Task: estimate the r2SCAN result for Sc2FeAl (Fm-3m).
Answer: total spin moment 0.00 μB/formula unit